First-principles data

1. La2Mo2O7 [Pnnm], La and Mo on each other's sites, charge: 0: r²SCAN+U site-exchange energy for two neighboring atoms 3.69 eV